Calculated properties

PBEsol+DMFT gives Hf2Ni (I4/mcm) a Sommerfeld coefficient γ of 6.144 mJ/(mol K²).
DFT (r2SCAN) gives orthorhombic O8 Ru1 Ti3 (Immm, no. 71) a hull distance of 46 meV per atom, a cohesive energy (E_coh) of 6.34 eV atom⁻¹, a total DOS at the Fermi energy of 0.05 per eV per atom, a Sommerfeld constant without mass enhancement of 1.3 mJ/(mol K²) and a theoretical density of 4.91 g cm⁻³.